First-principles data

Task: estimate the DFT-r2SCAN result for intermetallic Hf₂ZrRh₃ (space group P4/mmm).
Answer: energy above hull 74 meV/atom, cohesive energy 6.65 eV/atom, states at Fermi level 0.81 per eV per atom, unenhanced Sommerfeld coefficient 11.46 mJ/(mol K²), density 12.02 g/cm³ and formation energy with spin-orbit coupling -0.866 eV/atom

Q: What does DFT-r2SCAN give for the potassium tin oxide K₂SnO₂ (space group P2₁2₁2₁)?
A: The vibrational entropy (50 K) is 20.5 J/(mol K), the vibrational entropy (100 K) is 58.0 J/(mol K), the vibrational entropy (200 K) is 117.5 J/(mol K), the vibrational entropy (298 K) is 159.5 J/(mol K), the vibrational entropy (600 K) is 241.0 J/(mol K) and the vibrational entropy (1000 K) is 303.5 J/(mol K).

Q: What does r2SCAN+rVV10 give for Ca2La3YTe6 (space group C2/m)?
A: The energy above hull is 31 meV/atom, the cohesive energy is 4.84 eV/atom, the states at Fermi level is 0.50 per eV per atom, the unenhanced Sommerfeld coefficient is 14.0 mJ/(mol K²), the density is 5.83 g/cm³ and the formation energy with spin-orbit coupling is -1.788 eV/atom.

Q: What does PBEsol+DMFT give for MgCdCo₂Ni₂In₂ (space group P4̄m2)?
A: The electronic heat capacity coefficient γ is 27.448 mJ/(mol K²).